Computed values

Task: estimate the DFT-r2SCAN result for AlZnYC2 [P3m1, #156].
Answer: net magnetic moment 0.00 μB per formula unit

Task: estimate the r2SCANh result for AlGaCdS4 [I-4, #82].
Answer: magnetic moment 0.00 μB/formula unit

Task: estimate the DFT-r2SCAN result for Mn2Re [P63/mmc, #194].
Answer: magnetic moment 0.00 μB per formula unit

Q: What does r2SCAN+rVV10 give for AcGeN [P21/c, #14]?
A: The total magnetic moment per formula unit is 0.00 μB.